Calculated properties

LC-ωPBE+SOC gives MgPb4Te2S2Se (space group C2/m, No. 12) a unit cell volume of 566.0 Å³ and a number of formula units Z of 2.
GGA-PBEsol predicts that Mg3HgO4 (space group P3m1) has a unit cell volume of 104.8 Å³ and a number of atoms in the cell of 8.
GGA-PBEsol predicts that CaRuGa2 (space group Pnma, No. 62) has a unit cell volume of 295.2 Å³ and a number of atoms in the cell of 16.
GGA-PBEsol gives Pt11Ge6 (space group P-4m2, No. 115) a unit-cell volume (17 atoms) of 289.5 Å³.
GGA-PBE gives rock-salt VC (space group Fm-3m) a unit-cell volume (Z = 4) of 72.16 Å³.
rev-vdW-DF2 predicts that MgSnO2 (space group Amm2) has a volume of the conventional unit cell (Z = 2) of 111.4 Å³ and a volume per atom of 13.92 Å³.
GGA-PBE predicts that ordered Li0.5Na0.5TaO3 (space group R3, No. 146) has a volume of the unit cell (hexagonal axes, 30 atoms) of 350.6 Å³ and a volume per atom of 11.69 Å³.
BEEF-vdW gives RuRhPt2 (space group P4/mmm) a unit cell volume (Z = 1) of 59.86 Å³ and a volume per atom of 14.97 Å³.
PET-OMat-S (machine-learned potential) predicts that Cd5Mg2S7 (space group R3m, No. 160) has a cell volume V (hexagonal axes) of 1061 Å³ and a number of atoms in the cell of 42.
GFN1-xTB (tight binding) predicts that NiSi2 (space group Fm-3m, No. 225) has a unit cell volume of 179.6 Å³ and a number of atoms in the cell of 12.
r2SCAN+rVV10 predicts that KBOS (space group Cmc2_1, No. 36) has a cell volume of 318.9 Å³ and a number of atoms in the cell of 16.
r²SCAN predicts that Li8PtO6 (space group R-3, No. 148) has a volume of the conventional unit cell (hexagonal axes, Z = 3) of 376.6 Å³ and a volume per atom of 8.370 Å³.
PET-OMat-S (machine-learned potential) gives Mg3HgGe2Se8 (space group C2, No. 5) a volume of the unit cell of 763.7 Å³ and a number of formula units Z of 2.
r²SCAN gives Y4PdGa12 (space group Im-3m) a unit cell volume (34 atoms) of 631.7 Å³ and a volume per atom of 18.58 Å³.
HSE predicts that TaNb3Pd2Si4 (space group Cm, No. 8) has a volume of the unit cell of 300.8 Å³ and a number of formula units Z of 2.
PBE+D3(BJ) predicts that LiGaCl4 (space group C2/m, No. 12) has a cell volume (Z = 2) of 252.7 Å³.
MS-PBEl predicts that MgZn2CdTe4 (space group Pm) has a conventional cell volume of 255.2 Å³ and a number of formula units Z of 1.
HSEsol predicts that InSn2Br5 (space group I4/mcm, No. 140) has a unit cell volume (Z = 4) of 962.6 Å³.
GGA-PBEsol predicts that WN (space group P6_3/mmc, No. 194) has a cell volume V of 39.87 Å³ and a number of formula units Z of 2.
rSCAN predicts that Au (space group Fm-3m) has a cell volume V (4 atoms) of 71.11 Å³.
HSE predicts that AlBN2 (space group R3m, No. 160) has a cell volume V (hexagonal axes) of 97.53 Å³, a number of atoms in the cell of 12 and a volume per atom of 8.127 Å³.
r2SCAN+rVV10 gives LuIrSi (space group Pnma) a cell volume V (12 atoms) of 202.1 Å³.
AM05 predicts that ZrTi4N5 (space group Immm) has a volume of the unit cell of 197.5 Å³, a number of formula units Z of 2 and a volume per atom of 9.874 Å³.
PBE+U gives Fe2OBr4 (space group C2/m, No. 12) a unit cell volume of 524.0 Å³ and a number of atoms in the cell of 14.